With MACE-MPA-0 (machine-learned potential), we obtain for full-Heusler MnCu₂In a cell volume V of 242.3 Å³ and a number of atoms in the cell of 16.